{"formula": "AgMg2InS4", "sg": "Pmn2_1", "xc": "r²SCAN", "conventional cell volume (Z = 2) [Å³]": 377.6, "volume per atom [Å³]": 23.60}